## ordered Sn0.5Si0.5C (No. 160)
PBE results
unit-cell volume (hexagonal axes, 12 atoms): 160.3 Å³

## CaReO3 (P-1)
r²SCAN results
cell volume (10 atoms): 124.2 Å³

## ordered Mg0.5Zn0.5O (No. 15)
SevenNet-l3i5 (machine-learned potential) results
cell volume (16 atoms): 177.6 Å³

## BaSF (No. 12)
LDA results
volume of the unit cell (12 atoms): 255.3 Å³

## Sr7ZrSi6O21 (No. 148)
r²SCAN results
unit cell volume (hexagonal axes): 1526 Å³
number of atoms in the cell: 105

## SrCa10Mg2 (No. 69)
r²SCAN results
volume of the conventional unit cell: 2173 Å³
number of formula units Z: 4

## FePb4S2Te3 (No. 107)
PBEsol results
cell volume (Z = 2): 562.0 Å³

## SnSi2 (No. 12)
LDA results
unit cell volume (12 atoms): 281.2 Å³

## Ga2Al5P2As5 (No. 160)
PBE results
cell volume V (hexagonal axes): 957.6 Å³
number of atoms in the cell: 42
volume per atom: 22.80 Å³

## CsRb2Pb2Br7 (No. 12)
r2SCAN+rVV10 results
unit-cell volume (24 atoms): 986.2 Å³

## AlGeO3 (No. 162)
HSE06 results
volume of the conventional unit cell: 116.4 Å³
number of atoms in the cell: 10

## LaBi2CuO4Br2 (No. 66)
HSE06 results
unit cell volume (Z = 4): 783.6 Å³

## Ca7Bi3O2 (No. 139)
PBEsol results
unit cell volume (24 atoms): 589.3 Å³

## KNaSb2O6 (No. 146)
r²SCAN results
unit cell volume (hexagonal axes): 431.5 Å³
number of formula units Z: 3

## Cd3S2Te (P3m1)
LDA results
cell volume: 161.1 Å³
number of formula units Z: 1

## LiYZr2O6 (Pmn21)
r²SCAN results
volume of the conventional unit cell: 258.0 Å³
number of atoms in the cell: 20
volume per atom: 12.90 Å³

## Ta6CP5 (No. 10)
PBEsol results
cell volume: 181.4 Å³
number of atoms in the cell: 12

## PbHfO3 (Pbam)
r2SCAN+rVV10 results
unit cell volume: 557.2 Å³
number of formula units Z: 8

## Cs2MgSiS4 (No. 121)
r²SCAN results
unit cell volume: 457.5 Å³
number of atoms in the cell: 16
volume per atom: 28.59 Å³

## LuBi2O4Cl (No. 123)
r2SCAN+rVV10 results
cell volume (Z = 1): 128.9 Å³
volume per atom: 16.11 Å³

## TaPd (No. 123)
BEEF-vdW results
unit cell volume (Z = 1): 33.13 Å³
volume per atom: 16.57 Å³

## BaInP (Pnma)
PET-OMat-S (machine-learned potential) results
unit cell volume (Z = 4): 373.3 Å³

## TlAgSe (No. 129)
LDA results
unit-cell volume: 138.8 Å³
number of atoms in the cell: 6

## KCoO2 (I-42d)
PBE+U results
volume of the conventional unit cell (Z = 4): 259.8 Å³
volume per atom: 16.24 Å³

## NbV2W (Fm-3m)
r²SCAN results
volume of the unit cell (Z = 4): 240.0 Å³

## La2Pd3Cu2 (Cmcm)
r²SCAN results
conventional cell volume: 567.0 Å³
number of formula units Z: 4

## NaPH2 (No. 15)
r²SCAN results
unit cell volume (Z = 4): 240.0 Å³

## Mg16GeC7 (No. 225)
r2SCANh results
unit-cell volume (96 atoms): 1361 Å³

## SrCu4Ga4 (No. 87)
PBEsol results
unit cell volume: 312.6 Å³
number of atoms in the cell: 18

## Cu8Be (No. 139)
r²SCAN results
unit-cell volume: 198.5 Å³
number of formula units Z: 2
volume per atom: 11.03 Å³

## BeZnSi2Sb2P2 (No. 5)
LC-ωPBE results
unit cell volume: 333.0 Å³
number of atoms in the cell: 16

## Ag (No. 166)
rev-vdW-DF2 results
unit cell volume (hexagonal axes, 9 atoms): 157.5 Å³
volume per atom: 17.50 Å³